Calculated properties

At the DFT-PBEsol level, Mg3HgO4 (P-6m2) shows a unit-cell volume of 103.8 Å³ and a number of formula units Z of 1.

At the r2SCAN+rVV10 level, LiBaAs (P-6m2) shows a unit cell volume (3 atoms) of 80.37 Å³.

According to DFT-PBEsol, CrTi2MoN4 (P3m1) has a conventional cell volume (8 atoms) of 73.13 Å³.

At the r2SCAN+rVV10 level, Li6PbZnF12 (R-3) shows a cell volume V (hexagonal axes) of 664.8 Å³ and a number of formula units Z of 3.

According to DFT-PBEsol, β-antimony tetroxide has a volume of the conventional unit cell (24 atoms) of 306.2 Å³.

According to rVV10, NbSSe (R3m) has a unit cell volume (hexagonal axes, Z = 3) of 193.4 Å³.

At the DFT-r2SCAN level, RbBeBr3 (R3m) shows a cell volume (hexagonal axes) of 506.8 Å³ and a number of formula units Z of 3.

According to SevenNet-0 (machine-learned potential), PdZn5 (P-62m) (remark: doubtful: it relaxed to a cell whose proportions differ from the given one's by over 8%) has a unit cell volume of 88.34 Å³ and a number of atoms in the cell of 6.

According to LAK, Sc2TiN3 (P4/nmm) has a conventional cell volume (Z = 2) of 131.2 Å³ and a volume per atom of 10.93 Å³.

According to DFT-r2SCAN, Ca3Mg2Fe(CO3)6 (P-1) has a cell volume V of 321.6 Å³ and a number of formula units Z of 1.

According to DFT-r2SCAN, LiBeSbO3 (P-1) has a volume of the conventional unit cell (12 atoms) of 164.0 Å³.

At the DFT (LDA) level, beryllium peroxide (Pa-3) shows a volume of the conventional unit cell of 75.54 Å³, a number of formula units Z of 4 and a volume per atom of 6.295 Å³.

According to DFT (LDA), LaYMo2N6 (Pm) has a unit-cell volume of 155.6 Å³ and a number of atoms in the cell of 10.

At the r2SCAN+D4 level, C3HS5Br (P1) shows a cell volume V (Z = 1) of 190.9 Å³ and a volume per atom of 19.09 Å³.

According to DFT-r2SCAN, CaNi2Si3 (Cmcm) has a unit cell volume (24 atoms) of 352.1 Å³.

According to PET-OMAD-S (machine-learned potential), TiCo6Ge6 (P6/mmm) has a volume of the conventional unit cell of 161.8 Å³ and a number of formula units Z of 1.

At the DFT-r2SCAN level, Sr2BiNbO6 (Amm2) shows a unit-cell volume of 460.9 Å³ and a number of formula units Z of 2.

At the DFT-PBEsol level, Cu2HgSnS2Se2 (Fmm2) shows a conventional cell volume (Z = 4) of 717.5 Å³.

According to DFT-PBEsol, ZrPd2O6 (P-31m) has a cell volume (9 atoms) of 100.6 Å³ and a volume per atom of 11.17 Å³.

At the DFT-r2SCAN level, NdSb (Fm-3m) shows a unit cell volume of 262.3 Å³ and a number of formula units Z of 4.

According to r2SCAN+D3(BJ), TeAsF (P3m1) has a unit cell volume (Z = 1) of 62.36 Å³.

According to MACE-MPA-0 (machine-learned potential), CaSrTi2O6 (Amm2) has a unit cell volume of 240.0 Å³, a number of formula units Z of 2 and a volume per atom of 12.00 Å³.

At the PET-OMat-S (machine-learned potential) level, Pd5Ge (R32) shows a unit cell volume (hexagonal axes) of 274.4 Å³ and a number of formula units Z of 3.

At the r2SCAN+rVV10 level, TcCl2F2 (Immm) shows a volume of the conventional unit cell of 346.2 Å³ and a number of atoms in the cell of 20.